Dy2Rh3Si5 in C2/c, monoclinic by r²SCAN -> mean Bader atomic volume of dysprosium 15.6 Å³, mean Bader atomic volume of rhodium 19.6 Å³, mean Bader atomic volume of silicon 14.4 Å³
Ni9IrGe2 in P4/mmm by r²SCAN + SOC -> spin contribution to the magnetization 0.38 T
CuV8O20 in Pmm2 by r²SCAN (remark: the magnetic order is undecided) -> net spin moment 0.0 μ_B/atom
TiRuAl4 in Cmmm, orthorhombic by GGA-PBEsol (remark: without LO-TO splitting) -> highest phonon wavenumber at q = 0 (without LO–TO splitting) 418 cm-1
CsRbCoCl4 in P2_1/m, monoclinic by r²SCAN+U+rVV10 -> net spin moment 0.0 μ_B/atom
NaPb2OsO6 in P2_1/c, monoclinic by r²SCAN -> 6s orbital population per Pb atom (occupied states) 1.8, barycentre of the filled part of the Pb 6s band referenced to the Fermi energy -6.60 eV, 6p orbital population per Pb atom (occupied states) 0.9, barycentre of the filled part of the Pb 6p band referenced to the Fermi energy -4.25 eV, 5d orbital population per Os atom (occupied states) 4.9, barycentre of the filled part of the Os 5d band referenced to the Fermi energy -5.81 eV
C15 HfFe2 in Fd-3m by r²SCAN -> formation enthalpy -0.3 eV per atom
Ba2SrAl2As4 in C2/m, monoclinic, CB electrons by r²SCAN + SOC (remark: The undoped crystal's own electrons and holes change the coefficient by 10 μV/K or more up to 10¹⁸ per cm³ at 600 K and up to 10¹⁹ at 900 K, and the second set's often at heavier doping and lower temperature too. Those values hang on the gap, and on giving electrons and holes the same relaxation time. r2SCAN usually makes a gap too narrow. HSE06 gives these bands a gap of 0.76 eV) -> S at carrier concentration 1e+18 cm⁻³ and T = 900 K -189 uV/K, S at carrier concentration 1e+19 cm⁻³ and T = 900 K -314 uV/K, S at carrier concentration 1e+20 cm⁻³ and T = 900 K -185 uV/K, S at carrier concentration 1e+21 cm⁻³ and T = 900 K -54 uV/K
Sc3HfAl4 in Pmma, orthorhombic by r²SCAN -> D(E_F) 0.57 per eV per atom
Hf4Ta2Al3C3 in C2/c, monoclinic by r²SCAN -> ρλ figure of merit along the worst transport axis 25.8 ×10⁻¹⁶ Ω m²
Sr6NiIr in C2/m, monoclinic by r²SCAN+rVV10 -> nickel site moment 0.11 μ_B
ScRuRhGa in Pmmm, orthorhombic by r²SCAN -> spectral position of the reflectivity minimum 720 nm, reflectivity at the bottom of the spectral dip 40 %
SrLa4Te5 in C2/m, monoclinic by r²SCAN+rVV10 -> imaginary part of the dielectric constant due to interband transitions at 3 eV 2.2, imaginary part of the dielectric constant due to interband transitions at 5 eV 9.5
Cu2HgGeTeS3 in Cm, monoclinic by r²SCAN -> rms displacement u_rms of Cu along [100] at T = 298 K 0.132 angstrom, rms displacement of Cu along the b axis at 298 K 0.133 angstrom, Cu c-axis RMS displacement at 298 K 0.134 angstrom, rms displacement u_rms of Hg along [100] at T = 298 K 0.129 angstrom, rms displacement of Hg along the b axis at 298 K 0.173 angstrom, Hg c-axis RMS displacement at 298 K 0.140 angstrom
CuPtTeO6 in C2/c, monoclinic, evaluated at temperature T = 300 K by r²SCAN -> median phonon MFP for thermal transport 45 nm, median v_g (heat carriers) 2.9 km/s, median τ_ph (heat carriers) 14 ps
C4H12N6O3 in P-1, triclinic by r²SCAN+rVV10 -> single-crystal elastic constant C24 4.6 GPa, single-crystal elastic constant C25 -0.5 GPa, single-crystal elastic constant C26 -0.4 GPa, single-crystal elastic constant C34 0.0 GPa, single-crystal elastic constant C35 4.1 GPa, single-crystal elastic constant C36 1.4 GPa